Computed values

[r²SCAN+rVV10 shifted to the HSE06 gap] C18H17FO2S (space group P-1): static refractive index n(0) = 1.79, electronic contribution to the dielectric constant = 3.20, refractive index n (λ = 589 nm) = 1.84, Δn(λ → ∞) = 0.213, birefringence Δn at 589 nm = 0.243, constringence = 21
[r²SCAN+rVV10 shifted to the HSE06 gap] RbInI3 (space group P-1): static refractive index n(0) = 1.99, electronic contribution to the dielectric constant = 3.97, refractive index n (λ = 589 nm) = 2.11, Δn(λ → ∞) = 0.030, birefringence Δn at 589 nm = 0.088, constringence = 9.7
[r²SCAN+rVV10 shifted to the HSE06 gap] Rb2Tl2SnCl6 (space group C2/m): static refractive index n(0) = 1.88, electronic contribution to the dielectric constant = 3.54, refractive index n (λ = 589 nm) = 1.95, Δn(λ → ∞) = 0.047, birefringence Δn at 589 nm = 0.071, constringence = 16
[r²SCAN+U shifted to the HSE06 gap] NiPdGaF6 (space group C2/c): static refractive index n(0) = 1.55, electronic contribution to the dielectric constant = 2.39, refractive index n (λ = 589 nm) = 1.57, Δn(λ → ∞) = 0.026, birefringence Δn at 589 nm = 0.028, constringence = 31
[r²SCAN+rVV10 shifted to the HSE06 gap] GdBiBr6 (space group C2): static refractive index n(0) = 2.00, electronic contribution to the dielectric constant = 4.01, refractive index n (λ = 589 nm) = 2.07, Δn(λ → ∞) = 0.046, birefringence Δn at 589 nm = 0.052, constringence = 22
[r²SCAN+U shifted to the HSE06 gap] Na2LiTiCl6 (space group P1): static refractive index n(0) = 1.73, electronic contribution to the dielectric constant = 3.01, refractive index n (λ = 589 nm) = 1.77, Δn(λ → ∞) = 0.020, birefringence Δn at 589 nm = 0.025, constringence = 24
[r²SCAN+rVV10 shifted to the HSE06 gap] C15H17ClN2 (space group P-1): static refractive index n(0) = 1.73, electronic contribution to the dielectric constant = 2.99, refractive index n (λ = 589 nm) = 1.76, Δn(λ → ∞) = 0.190, birefringence Δn at 589 nm = 0.218, constringence = 30
[r²SCAN+rVV10 shifted to the HSE06 gap] C8H14Cl2N10 (space group P-1): static refractive index n(0) = 1.96, electronic contribution to the dielectric constant = 3.86, refractive index n (λ = 589 nm) = 2.16, Δn(λ → ∞) = 0.822, birefringence Δn at 589 nm = 1.239, direct absorption edge (α = 1 μm⁻¹) = 3.05 eV
[r²SCAN+rVV10 shifted to the HSE06 gap] C5H4BrCl2CuN (space group C2/c): static refractive index n(0) = 1.77, electronic contribution to the dielectric constant = 3.14, refractive index n (λ = 589 nm) = 1.81, Δn(λ → ∞) = 0.062, birefringence Δn at 589 nm = 0.063, constringence = 23
[r²SCAN shifted to the HSE06 gap] CuMg2WO6 (space group P21/c): static refractive index n(0) = 2.14, electronic contribution to the dielectric constant = 4.60, refractive index n (λ = 589 nm) = 2.23, Δn(λ → ∞) = 0.176, birefringence Δn at 589 nm = 0.223, constringence = 16
[r²SCAN shifted to the HSE06 gap] Na5PaS5 (space group C2/m): static refractive index n(0) = 2.06, electronic contribution to the dielectric constant = 4.24, refractive index n (λ = 589 nm) = 2.18, Δn(λ → ∞) = 0.012, birefringence Δn at 589 nm = 0.039, constringence = 10
[r²SCAN shifted to the HSE06 gap] CaSbF5 (space group C2/c): static refractive index n(0) = 1.60, electronic contribution to the dielectric constant = 2.56, refractive index n (λ = 589 nm) = 1.64, Δn(λ → ∞) = 0.033, birefringence Δn at 589 nm = 0.061, constringence = 22
[r²SCAN shifted to the HSE06 gap] LaScTeO6 (space group P-31c): static refractive index n(0) = 1.88, electronic contribution to the dielectric constant = 3.55, refractive index n (λ = 589 nm) = 1.91, Δn(λ → ∞) = 0.049, birefringence Δn at 589 nm = 0.053, constringence = 44
[r²SCAN+rVV10 shifted to the HSE06 gap] Cs2EuH4 (space group I4/mmm): static refractive index n(0) = 1.81, electronic contribution to the dielectric constant = 3.28, refractive index n (λ = 589 nm) = 2.20, Δn(λ → ∞) = 0.041, birefringence Δn at 589 nm = 0.255, direct absorption edge (α = 1 μm⁻¹) = 2.06 eV
[r²SCAN+rVV10 shifted to the HSE06 gap] K4HBrCl2 (space group P2/m): static refractive index n(0) = 1.57, electronic contribution to the dielectric constant = 2.47, refractive index n (λ = 589 nm) = 1.60, Δn(λ → ∞) = 0.002, birefringence Δn at 589 nm = 0.003, constringence = 33
[r²SCAN shifted to the HSE06 gap+SOC] Ga2AtBr (space group C2/m): static refractive index n(0) = 2.79, electronic contribution to the dielectric constant = 7.77, refractive index n (λ = 589 nm) = 2.53, Δn(λ → ∞) = 0.929, birefringence Δn at 589 nm = 0.268, direct absorption edge (α = 1 μm⁻¹) = 0.97 eV